Calculated properties

MACE-MPA-0 (machine-learned potential) predicts that Al2GaIn4Sb7 [R3m, #160] has a unit-cell volume (hexagonal axes, Z = 3) of 1401 Å³.

GGA-PBEsol gives Al4HfC5 [R-3m, #166] a unit-cell volume (hexagonal axes) of 305.8 Å³, a number of formula units Z of 3 and a volume per atom of 10.19 Å³.

MACE-MPA-0 (machine-learned potential) predicts that GaIn4N5 [R-3m, #166] has a unit-cell volume (hexagonal axes) of 369.1 Å³ and a number of formula units Z of 3.

MACE-MPA-0 (machine-learned potential) gives PtPdFe2Ti4Sb4 [I-4, #82] a unit-cell volume (Z = 2) of 432.9 Å³ and a volume per atom of 18.04 Å³.

r2SCAN meta-GGA gives EuBaSi4 [P-3m1, #164] a unit-cell volume of 139.4 Å³, a number of formula units Z of 1 and a volume per atom of 23.23 Å³.

MACE-MPA-0 (machine-learned potential) gives Mg4Au4Al3Ga [P-43m] a unit-cell volume of 244.4 Å³ and a number of atoms in the cell of 12.

r2SCAN meta-GGA predicts that Mg2Pb8TeS5Se4 [Amm2, #38] has a unit-cell volume of 1093 Å³ and a number of atoms in the cell of 40.

r2SCAN meta-GGA gives NaCl-type AgCl a unit-cell volume of 170.1 Å³ and a number of formula units Z of 4.

AM05 gives Tl2Li4CSe [R-3m, #166] a unit-cell volume (hexagonal axes) of 455.5 Å³ and a number of atoms in the cell of 24.

BLYP gives BN [F-43m, #216] a unit-cell volume (8 atoms) of 48.48 Å³.

AM05 gives cubic RuTe2 a unit-cell volume of 263.6 Å³, a number of atoms in the cell of 12 and a volume per atom of 21.97 Å³.

GGA-PBE predicts that Al3PAsSb [Cm, #8] has a unit-cell volume of 296.0 Å³, a number of atoms in the cell of 12 and a volume per atom of 24.67 Å³.

DFT-LDA predicts that GaInAs2 [Pmn2_1, #31] has a unit-cell volume of 198.5 Å³ and a number of formula units Z of 2.

GGA-PBE gives Tc [Fm-3m, #225] a unit-cell volume (4 atoms) of 57.88 Å³.

r²SCAN+SOC gives Ga2Ti [I4/mmm, #139] a unit-cell volume (6 atoms) of 95.84 Å³.

r²SCAN+rVV10 gives ThCuTlTe2Se [Cmcm, #63] a unit-cell volume (Z = 4) of 713.0 Å³ and a volume per atom of 29.71 Å³.

DFT-LDA predicts that InP has a unit-cell volume (8 atoms) of 197.1 Å³.

GGA-PBE gives WHfS5 [I4mm, #107] a unit-cell volume (Z = 2) of 489.7 Å³.

PET-OMAD-S (machine-learned potential) gives Cd4Se3Te [Cm] a unit-cell volume (16 atoms) of 473.3 Å³.

r2SCAN meta-GGA gives Ag3ZrSi [C2/m, #12] a unit-cell volume (Z = 16) of 1401 Å³ and a volume per atom of 17.51 Å³.

MACE-MPA-0 (machine-learned potential) predicts that CdMgO2 [P3m1, #156] has a unit-cell volume (4 atoms) of 58.04 Å³.

r2SCAN meta-GGA predicts that YHg [Pm-3m] has a unit-cell volume (2 atoms) of 50.91 Å³.

GGA-PBEsol predicts that AlGa4P2As3 [R3m, #160] has a unit-cell volume (hexagonal axes) of 650.0 Å³, a number of formula units Z of 3 and a volume per atom of 21.67 Å³.

SevenNet-l3i5 (machine-learned potential) predicts that NbV2N3 [P-3m1, #164] has a unit-cell volume of 56.65 Å³ and a number of formula units Z of 1.

GGA-PBEsol gives Ag2CuIn [P3m1] a unit-cell volume of 67.61 Å³ and a number of atoms in the cell of 4.

optB86b-vdW gives ThOI2 [R3m, #160] a unit-cell volume (hexagonal axes) of 344.3 Å³ and a number of atoms in the cell of 12.

r2SCAN meta-GGA predicts that PbSi2CGe2 [Imm2] has a unit-cell volume of 238.4 Å³, a number of formula units Z of 2 and a volume per atom of 19.86 Å³.

DFT-LDA gives rock-salt SrSe a unit-cell volume of 230.9 Å³ and a number of atoms in the cell of 8.

r²SCAN+U gives NiAsO3 [P21/c] a unit-cell volume (Z = 8) of 481.2 Å³.

GGA-PBE predicts that Al2Mg2O5 [P-1, #2] has a unit-cell volume of 201.1 Å³ and a number of atoms in the cell of 18.

r²SCAN+rVV10 predicts that Pd2HfMg [Cmmm, #65] has a unit-cell volume of 137.5 Å³ and a number of atoms in the cell of 8.

r2SCAN meta-GGA gives PtRh3Al [Imm2] a unit-cell volume (10 atoms) of 140.1 Å³ and a volume per atom of 14.01 Å³.